La3Au4Al2 in C2/m by DFT (r2SCAN) → interband contribution to ε2 at 3 eV 7.6, interband contribution to ε2 at 5 eV 8.3
Zr4CNS2 in P-3m1 by DFT (r2SCAN) → interband contribution to ε2 at 0.5 eV 36, interband contribution to ε2 at 0.75 eV 24, interband contribution to ε2 at 1 eV 24, interband contribution to ε2 at 1.25 eV 28, interband contribution to ε2 at 1.5 eV 20, interband contribution to ε2 at 2 eV 13
Cs2TlTeSe in P21/m by r2SCAN+rVV10 → interband contribution to ε2 at 0.5 eV 1.3, interband contribution to ε2 at 0.75 eV 0.31, interband contribution to ε2 at 1 eV 0.03, interband contribution to ε2 at 1.25 eV 0.64, interband contribution to ε2 at 1.5 eV 0.81, interband contribution to ε2 at 2 eV 1.5
Rh4InGa3 in I4/mmm by DFT (r2SCAN) → interband contribution to ε2 at 3 eV 12, interband contribution to ε2 at 5 eV 5.1
Y2NbRh5Zn2 in P4/mbm by DFT (r2SCAN) → interband contribution to ε2 at 3 eV 15, interband contribution to ε2 at 5 eV 9.7
Cu2Ag5 in I4/mmm by DFT (r2SCAN) → interband contribution to ε2 at 0.5 eV 14, interband contribution to ε2 at 0.75 eV 8.7, interband contribution to ε2 at 1 eV 5.1, interband contribution to ε2 at 1.25 eV 1.9, interband contribution to ε2 at 1.5 eV 1.1, interband contribution to ε2 at 2 eV 2.1
TiCrMnAl in F-43m by DFT (r2SCAN) → interband contribution to ε2 at 0.5 eV 16, interband contribution to ε2 at 0.75 eV 23, interband contribution to ε2 at 1 eV 29, interband contribution to ε2 at 1.25 eV 32, interband contribution to ε2 at 1.5 eV 30, interband contribution to ε2 at 2 eV 26
BaFe2As2 in I4/mmm by DFT (r2SCAN) → interband contribution to ε2 at 3 eV 8.4, interband contribution to ε2 at 5 eV 9.0